First-principles data

With r²SCAN, we obtain for TiZrS4 (#166) a unit cell volume (hexagonal axes) of 325.4 Å³ and a number of atoms in the cell of 18.
With r2SCAN+rVV10, we obtain for CuBiSe2 (#156) a unit cell volume of 192.2 Å³, a number of atoms in the cell of 8 and a volume per atom of 24.03 Å³.
Calculations on Al4Ti2Hf (#139) with PET-OMAD-S (machine-learned potential) yield a unit cell volume of 233.9 Å³, a number of formula units Z of 2 and a volume per atom of 16.71 Å³.
Calculations on Mn5LiO7F (#160) with PBE+U yield a unit cell volume (hexagonal axes, Z = 3) of 484.3 Å³.